DFT results

DFT-r2SCAN predicts that HfOsSi (space group P-62m) has a reflection dip wavelength λ$_{dip}$ of 630 nm and a dip reflectance of 39 %.